First-principles data

Q: What does PBEsol+DMFT give for BaNi2P4 (space group I4/mmm)?
A: The electronic heat capacity coefficient γ is 7.329 mJ/(mol K²).

Q: What does r2SCAN give for Sc3TeSe (space group P2_1/m)?
A: The energy above hull is 90 meV/atom, the cohesive energy is 4.58 eV/atom, the states at Fermi level is 0.60 per eV per atom, the unenhanced Sommerfeld coefficient is 7.10 mJ/(mol K²), the density is 5.02 g/cm³ and the formation energy with spin-orbit coupling is -1.195 eV/atom.